First-principles data

| compound | space group | theory | result |
|---|---|---|---|
| PbSiO4 | I41/amd | r2SCAN+rVV10 | unit cell volume 277.2 Å³; number of atoms in the cell 24; volume per atom 11.55 Å³ |
| Li3MnU2Se6 | C2/m | r2SCAN | unit cell volume (Z = 2) 550.3 Å³ |
| Ca2CoPtO6 | P-1 | r2SCAN+U | cell volume (Z = 1) 113.8 Å³; volume per atom 11.38 Å³ |
| GaN | R3m | MACE-MPA-0 (machine-learned potential) | unit-cell volume (hexagonal axes) 350.3 Å³; number of formula units Z 15; volume per atom 11.68 Å³ |
| double half-Heusler Ti2Ni2InSb | - | r2SCAN | volume of the unit cell (Z = 4) 411.6 Å³ |
| CsGaO2 | C2/m | HSE06 | cell volume V 117.0 Å³; number of formula units Z 2 |
| InAl2NP2 | P3m1 | PBEsol | cell volume (6 atoms) 111.3 Å³; volume per atom 18.56 Å³ |
| Heusler TiRu2Ga | Fm-3m | GAM | unit cell volume (Z = 4) 226.9 Å³ |
| HfGe2 | Cmcm | LDA | unit cell volume 203.9 Å³; number of atoms in the cell 12 |
| Heusler MgPd2In | - | PBE | unit cell volume (Z = 4) 273.6 Å³ |
| GeSe2 | Fdd2 | r2SCAN | conventional cell volume 675.5 Å³; number of atoms in the cell 24 |
| VGaF6 | P-1 | PBEsol | volume of the unit cell (8 atoms) 96.61 Å³; volume per atom 12.08 Å³ |
| Co10NiPtAl4 | Imm2 | PBEsol | conventional cell volume (Z = 2) 361.6 Å³ |
| In5P3As2 | R3m | SevenNet-l3i5 (machine-learned potential) | cell volume (hexagonal axes) 830.4 Å³; number of atoms in the cell 30 |
| Cu2O | Pn-3m | PBE | unit cell volume (6 atoms) 81.02 Å³ |
| GaAsO3 | R3m | LDA | unit cell volume (hexagonal axes) 179.2 Å³; number of formula units Z 3 |